Computed values

Q: What does r2SCAN give for KNiCoSe2 (I-4m2)?
A: The theoretical density is 5.03 g/cm^3 and the density of states at the Fermi level is 0.41 per eV per atom.

Task: estimate the r2SCAN result for B2 LiHg.
Answer: theoretical density 9.61 g/cm^3, decomposition energy (negative if stable) -39 meV/atom, cohesive energy 1.40 eV per atom and density of states at the Fermi level 0.29 per eV per atom

In experiments on LiVO3 (C2/c), the density is 3.005 g/cm³ (single crystal, Archimedes).
Task: estimate the r2SCAN+rVV10 result for rhombohedral LiVO3 (R3c).
Answer: theoretical density 3.78 g/cm^3 and cohesive energy 5.57 eV per atom

Q: What does PBE give for triclinic Li4TeO5 (P-1)?
A: The theoretical density is 4.09 g/cm^3, the decomposition energy (negative if stable) is -31 meV/atom and the cohesive energy is 4.18 eV per atom.